DFT results

compound  space group  functional  result
AgAs₂  C2/c  r²SCAN  unit cell volume (Z = 4) 261.7 Å³
Hf₆GaSb₂  P6̄2m  BEEF-vdW  unit cell volume (9 atoms) 192.0 Å³
elemental silicon (Si)  Ia3̄  PBEsol  unit cell volume 287.9 Å³; number of atoms in the cell 16
dipotassium disilicate (K₂Si₂O₅)  Cc  PBE+D3  volume of the conventional unit cell 1656 Å³; number of atoms in the cell 108; volume per atom 15.33 Å³
perovskite-type YRh3B  Pm-3m  r²SCAN  unit-cell volume (5 atoms) 72.80 Å³
Ba₂CuTeO₆  C2/m  r²SCAN+D3  cell volume (40 atoms) 561.2 Å³
CaAu₂GeS₂Se₂  C2  rev-vdW-DF2  cell volume V 394.5 Å³; number of formula units Z 2
Sc₂InGaO₆  P3̄m1  PBEsol  volume of the conventional unit cell 121.0 Å³; number of atoms in the cell 10
Sn₂Pt₂SSe₇  Cm  rVV10  unit cell volume 575.6 Å³; number of formula units Z 2
Cd₂PI  P4₁2₁2  r²SCAN  volume of the conventional unit cell 540.0 Å³; number of atoms in the cell 16
Rh₅CuIn₆  Pmmn  r²SCAN+rVV10  unit cell volume (Z = 2) 391.7 Å³
Zn₃In₂S₆  P3m1  revTPSS  unit cell volume 238.4 Å³; number of formula units Z 1
hcp palladium  P6₃/mmc  LDA  conventional cell volume 28.44 Å³; number of atoms in the cell 2
YRh₃B₂  P6/mmm  HSE06  unit-cell volume (Z = 1) 77.34 Å³
NaC2N2Br  C2/m  HSE06  volume of the unit cell 232.9 Å³; number of atoms in the cell 12
MgAl6SiC4O4  P3m1  r²SCAN  volume of the conventional unit cell 177.8 Å³; number of atoms in the cell 16